{"formula": "SbAsNb₂O₈", "sg": "P1", "xc": "LDA", "volume of the unit cell [Å³]": 148.3, "number of formula units Z": 1, "volume per atom [Å³]": 12.36}